Calculations on MgNi2Ge (Fm-3m) with DFT (r2SCAN) yield a unit cell volume of 199.4 Å³, a number of formula units Z of 4 and a volume per atom of 12.46 Å³.
With DFT (r2SCAN), we obtain for orthorhombic CaIr₂B₂ (Fddd) a volume of the unit cell (40 atoms) of 586.0 Å³ and a volume per atom of 14.65 Å³.
Calculations on In7N5As2 (R3m) with DFT (PBE) yield a volume of the unit cell (hexagonal axes) of 830.5 Å³ and a number of atoms in the cell of 42.
With MS-PBEl, we obtain for tetragonal ZrIr₈ (I4/mmm) a cell volume V (Z = 2) of 262.3 Å³ and a volume per atom of 14.57 Å³.